formula  symmetry  theory  formation enthalpy [eV atom⁻¹]
Ta2NbSe12I  P-42_1c  PET-OMat-S (machine-learned potential)  -0.56
TaWMo4CuIr  Pmm2  DFT (PBEsol)  0.00